{"compound": "Ga2Sn2O5", "space_group": "C2/c", "method": "r²SCAN+rVV10", "cell volume (36 atoms) [Å³]": 496.8}
{"compound": "KLiSn2Br6", "space_group": "R3, rhombohedral", "method": "r²SCAN+D3(BJ)-ATM", "volume of the conventional unit cell (hexagonal axes) [Å³]": 1001, "number of formula units Z": 3}